First-principles data

CaCdNb$_4$O$_{12}$ (C2/m, #12), [010] axis strained uniaxially by -1% | HSE06 | distance from Nb to its farthest first-shell neighbor: 1.985 Å | mean ε$_{trans}$: 0.373 %